Within r2SCAN+rVV10, LiZrCu4 (F-43m) is found to have a unit cell volume (24 atoms) of 327.1 Å³ and a volume per atom of 13.63 Å³.

V4AgCuC2 (P-6m2) was studied in PBEsol, where its unit cell volume equals 93.31 Å³ and its number of atoms in the cell equals 8.

Within LDA, rutile-type palladium(II) fluoride (remark: doubtful: a missing or small moment may come from starting with too little spin, or none) is found to have a unit cell volume (6 atoms) of 76.43 Å³ and a volume per atom of 12.74 Å³.

V12Cu3Ni (I4/mmm) was studied in HSE12s, where its cell volume V equals 403.6 Å³ and its number of formula units Z equals 2.

Within LDA, Sc2InGaN4 (Pmm2) is found to have a unit cell volume of 87.30 Å³ and a number of atoms in the cell of 8.

LiNbSiO5 (Cmme) was studied in PBEsol, where its volume of the unit cell equals 366.7 Å³, its number of atoms in the cell equals 32 and its volume per atom equals 11.46 Å³.

HfTiN2 (P-6m2) was studied in PBEsol, where its conventional cell volume equals 41.52 Å³ and its number of formula units Z equals 1.

Within PET-OMAD-S (machine-learned potential), TiTaC2 (I4_1/amd) is found to have a volume of the unit cell of 166.8 Å³ and a number of formula units Z of 4.